DFT results

1. Mo4 N3 (Imm2, #44): the learned potential PET-MAD, at its own relaxed structure and not DFT's MLIP-relaxed volume 11.11 Å3/atom, formation energy ΔEf with structures relaxed and evaluated by a machine-learned interatomic potential -0.270 eV/atom, formation energy with respect to competing phases, with relaxations and energies from the same ML interatomic potential 202 meV/atom
2. Al2 Mn1 (Immm, #71): the learned potential PET-OMATPES, at its own relaxed structure and not DFT's MLIP-relaxed volume 13.63 Å3/atom, formation energy ΔEf with structures relaxed and evaluated by a machine-learned interatomic potential -0.238 eV/atom, formation energy with respect to competing phases, with relaxations and energies from the same ML interatomic potential 54 meV/atom